First-principles data

Task: estimate the r²SCAN result for Pd4Sn3 (space group I4/mmm).
Answer: energy above hull 124 meV/atom, cohesive energy 4.13 eV/atom, states at Fermi level 0.34 per eV per atom, unenhanced Sommerfeld coefficient 5.67 mJ/(mol K²), density 10.35 g/cm³ and formation energy with spin-orbit coupling -0.382 eV/atom

Task: estimate the r²SCAN result for BaAu12Al6 (space group R-3m).
Answer: energy above hull 79 meV/atom, cohesive energy 3.79 eV/atom, states at Fermi level 0.27 per eV per atom, unenhanced Sommerfeld coefficient 12.0 mJ/(mol K²), density 12.26 g/cm³ and formation energy with spin-orbit coupling -0.397 eV/atom

Q: What does r²SCAN give for Ca6In5Ga (space group Cmmm)?
A: The energy above hull is 21 meV/atom, the cohesive energy is 2.83 eV/atom, the states at Fermi level is 0.42 per eV per atom, the unenhanced Sommerfeld coefficient is 11.8 mJ/(mol K²) and the density is 4.43 g/cm³.

Task: estimate the r²SCAN result for Zr2Se3 (space group C2/c).
Answer: energy above hull 49 meV/atom, cohesive energy 5.33 eV/atom, states at Fermi level 0.45 per eV per atom, unenhanced Sommerfeld coefficient 5.25 mJ/(mol K²) and density 6.02 g/cm³

Task: estimate the r²SCAN result for Tc2N (space group P63/mmc).
Answer: energy above hull 0.0 meV/atom, cohesive energy 5.98 eV/atom, states at Fermi level 0.46 per eV per atom, unenhanced Sommerfeld coefficient 3.27 mJ/(mol K²) and density 10.44 g/cm³

Q: What does r²SCAN give for MgRuAs (space group P-62m)?
A: The energy above hull is 81 meV/atom, the cohesive energy is 4.06 eV/atom, the states at Fermi level is 0.31 per eV per atom, the unenhanced Sommerfeld coefficient is 2.22 mJ/(mol K²) and the density is 7.12 g/cm³.

Task: estimate the r²SCAN result for MgZrRhZn (space group F-43m).
Answer: energy above hull 70 meV/atom, cohesive energy 4.07 eV/atom, states at Fermi level 0.62 per eV per atom, unenhanced Sommerfeld coefficient 5.84 mJ/(mol K²) and density 7.00 g/cm³

Task: estimate the r²SCAN result for BaNiIn4 (space group Cmcm).
Answer: energy above hull 65 meV/atom, cohesive energy 3.10 eV/atom, states at Fermi level 0.37 per eV per atom, unenhanced Sommerfeld coefficient 5.22 mJ/(mol K²) and density 7.28 g/cm³

Q: What does r²SCAN give for Nb12Ga3Sn (space group Pmmm)?
A: The energy above hull is 40 meV/atom, the cohesive energy is 5.79 eV/atom, the states at Fermi level is 1.34 per eV per atom, the unenhanced Sommerfeld coefficient is 50.7 mJ/(mol K²), the density is 8.52 g/cm³ and the formation energy with spin-orbit coupling is -0.228 eV/atom.

Q: What does r²SCAN+rVV10 give for Sr8Ga2O (space group C2/m)?
A: The energy above hull is 95 meV/atom, the cohesive energy is 2.87 eV/atom, the states at Fermi level is 0.49 per eV per atom, the unenhanced Sommerfeld coefficient is 12.8 mJ/(mol K²) and the density is 3.32 g/cm³.

Q: What does r²SCAN give for LaPdCuSn2 (space group P4/nmm)?
A: The energy above hull is 0.0 meV/atom, the cohesive energy is 4.38 eV/atom, the states at Fermi level is 0.41 per eV per atom, the unenhanced Sommerfeld coefficient is 4.80 mJ/(mol K²), the density is 8.19 g/cm³ and the formation energy with spin-orbit coupling is -0.688 eV/atom.

Task: estimate the r²SCAN result for Hf4GeC2P (space group P-6m2).
Answer: energy above hull 37 meV/atom, cohesive energy 7.05 eV/atom, states at Fermi level 0.29 per eV per atom, unenhanced Sommerfeld coefficient 5.44 mJ/(mol K²), density 11.26 g/cm³ and formation energy with spin-orbit coupling -1.061 eV/atom

Q: What does r²SCAN give for FePt8 (space group I4/mmm)?
A: The energy above hull is 0.0 meV/atom, the cohesive energy is 5.74 eV/atom, the states at Fermi level is 0.84 per eV per atom, the unenhanced Sommerfeld coefficient is 17.73 mJ/(mol K²), the density is 19.86 g/cm³ and the formation energy with spin-orbit coupling is -0.155 eV/atom.

Q: What does r²SCAN+rVV10 give for La5BiAs4 (space group R-3m)?
A: The energy above hull is 14 meV/atom, the cohesive energy is 5.31 eV/atom, the states at Fermi level is 0.12 per eV per atom, the unenhanced Sommerfeld coefficient is 2.9 mJ/(mol K²), the density is 6.51 g/cm³ and the formation energy with spin-orbit coupling is -1.719 eV/atom.

Task: estimate the r²SCAN result for La2NiIr3Ge4 (space group P-4m2).
Answer: energy above hull 52 meV/atom, cohesive energy 5.73 eV/atom, states at Fermi level 0.52 per eV per atom, unenhanced Sommerfeld coefficient 12.4 mJ/(mol K²), density 10.79 g/cm³ and formation energy with spin-orbit coupling -0.789 eV/atom

Q: What does r²SCAN give for CaRuBN (space group P4/nmm)?
A: The energy above hull is 102 meV/atom, the cohesive energy is 5.63 eV/atom, the states at Fermi level is 0.40 per eV per atom, the unenhanced Sommerfeld coefficient is 3.80 mJ/(mol K²) and the density is 5.32 g/cm³.

Q: What does r²SCAN give for TaFeIrPt (space group Pmmm)?
A: The energy above hull is 42 meV/atom, the cohesive energy is 6.89 eV/atom, the states at Fermi level is 0.33 per eV per atom, the unenhanced Sommerfeld coefficient is 3.16 mJ/(mol K²), the density is 17.79 g/cm³ and the formation energy with spin-orbit coupling is -0.537 eV/atom.

Task: estimate the r²SCAN result for Y4Pd (space group I-42d).
Answer: energy above hull 95 meV/atom, cohesive energy 4.41 eV/atom, states at Fermi level 0.91 per eV per atom, unenhanced Sommerfeld coefficient 10.70 mJ/(mol K²) and density 5.04 g/cm³

Task: estimate the r²SCAN result for hexagonal ZrO (space group P-62m).
Answer: energy above hull 0.0 meV/atom, cohesive energy 7.17 eV/atom, states at Fermi level 0.02 per eV per atom, unenhanced Sommerfeld coefficient 0.12 mJ/(mol K²) and density 6.92 g/cm³

Task: estimate the r²SCAN result for CoIr (space group Pmmn).
Answer: energy above hull 59 meV/atom, cohesive energy 5.87 eV/atom, states at Fermi level 1.07 per eV per atom, unenhanced Sommerfeld coefficient 5.04 mJ/(mol K²), density 16.42 g/cm³ and formation energy with spin-orbit coupling 0.051 eV/atom

Task: estimate the r²SCAN result for VFe4Al3 (space group P4/mmm).
Answer: energy above hull 73 meV/atom, cohesive energy 4.45 eV/atom, states at Fermi level 0.43 per eV per atom, unenhanced Sommerfeld coefficient 8.00 mJ/(mol K²) and density 6.18 g/cm³

Task: estimate the r²SCAN result for TaAl5 (space group P6322).
Answer: energy above hull 61 meV/atom, cohesive energy 4.50 eV/atom, states at Fermi level 0.54 per eV per atom, unenhanced Sommerfeld coefficient 7.68 mJ/(mol K²), density 5.48 g/cm³ and formation energy with spin-orbit coupling -0.185 eV/atom

Q: What does r²SCAN give for Nb4ZnInC2 (space group P-6m2)?
A: The energy above hull is 40 meV/atom, the cohesive energy is 6.08 eV/atom, the states at Fermi level is 0.40 per eV per atom, the unenhanced Sommerfeld coefficient is 7.52 mJ/(mol K²) and the density is 7.87 g/cm³.

Task: estimate the r²SCAN result for Sc4SnCSb (space group Cmcm).
Answer: energy above hull 32 meV/atom, cohesive energy 5.15 eV/atom, states at Fermi level 0.71 per eV per atom, unenhanced Sommerfeld coefficient 11.69 mJ/(mol K²), density 4.87 g/cm³ and formation energy with spin-orbit coupling -0.930 eV/atom

Q: What does r²SCAN give for Zr3PdPt2In2Al (space group Amm2)?
A: The energy above hull is 0.0 meV/atom, the cohesive energy is 5.47 eV/atom, the states at Fermi level is 0.26 per eV per atom, the unenhanced Sommerfeld coefficient is 5.40 mJ/(mol K²), the density is 10.01 g/cm³ and the formation energy with spin-orbit coupling is -0.926 eV/atom.

Task: estimate the r²SCAN result for CoRhIr2 (space group Cm).
Answer: energy above hull 27 meV/atom, cohesive energy 6.10 eV/atom, states at Fermi level 0.89 per eV per atom, unenhanced Sommerfeld coefficient 8.36 mJ/(mol K²), density 16.94 g/cm³ and formation energy with spin-orbit coupling -0.002 eV/atom

Task: estimate the r²SCAN result for Ir2NiGa (space group P4/mmm).
Answer: energy above hull 18 meV/atom, cohesive energy 5.66 eV/atom, states at Fermi level 0.57 per eV per atom, unenhanced Sommerfeld coefficient 5.32 mJ/(mol K²), density 16.23 g/cm³ and formation energy with spin-orbit coupling -0.208 eV/atom

Task: estimate the r²SCAN+rVV10 result for Ge2Se3 (space group R-3m).
Answer: energy above hull 75 meV/atom, cohesive energy 3.45 eV/atom, states at Fermi level 0.44 per eV per atom, unenhanced Sommerfeld coefficient 5.20 mJ/(mol K²) and density 5.74 g/cm³

Task: estimate the r²SCAN result for Cr3P2 (space group Pnma).
Answer: energy above hull 23 meV/atom, cohesive energy 3.90 eV/atom, states at Fermi level 0.29 per eV per atom, unenhanced Sommerfeld coefficient 3.35 mJ/(mol K²) and density 5.24 g/cm³

Task: estimate the r²SCAN+rVV10 result for TaNbTe4 (space group P-6m2).
Answer: energy above hull 16 meV/atom, cohesive energy 4.66 eV/atom, states at Fermi level 0.35 per eV per atom, unenhanced Sommerfeld coefficient 4.98 mJ/(mol K²), density 7.81 g/cm³ and formation energy with spin-orbit coupling -0.470 eV/atom

Task: estimate the r²SCAN result for La4AuIn12 (space group Im-3m).
Answer: energy above hull 11 meV/atom, cohesive energy 3.41 eV/atom, states at Fermi level 0.43 per eV per atom, unenhanced Sommerfeld coefficient 17.5 mJ/(mol K²), density 7.90 g/cm³ and formation energy with spin-orbit coupling -0.599 eV/atom

Q: What does r²SCAN give for MgMnZn6 (space group Pmm2)?
A: The energy above hull is 52 meV/atom, the cohesive energy is 1.78 eV/atom, the states at Fermi level is 0.28 per eV per atom, the unenhanced Sommerfeld coefficient is 5.20 mJ/(mol K²) and the density is 6.60 g/cm³.